First-principles data

With r2SCAN, we obtain for BaCaRu₂O₈ (R3̄) an isochoric heat capacity CV at T = 50 K of 71 J/(mol K), an isochoric heat capacity CV at T = 100 K of 138 J/(mol K), an isochoric heat capacity CV at T = 200 K of 204 J/(mol K), an isochoric heat capacity CV at T = 298 K of 236 J/(mol K), an isochoric heat capacity CV at T = 600 K of 277 J/(mol K) and an isochoric heat capacity CV at T = 1000 K of 290 J/(mol K). Calculations on Y₂Be₂SiO₇ (P4̄2₁m) with r2SCAN yield an isochoric heat capacity CV at T = 50 K of 17 J/(mol K), an isochoric heat capacity CV at T = 100 K of 62 J/(mol K), an isochoric heat capacity CV at T = 200 K of 142 J/(mol K), an isochoric heat capacity CV at T = 298 K of 194 J/(mol K), an isochoric heat capacity CV at T = 600 K of 262 J/(mol K) and an isochoric heat capacity CV at T = 1000 K of 284 J/(mol K).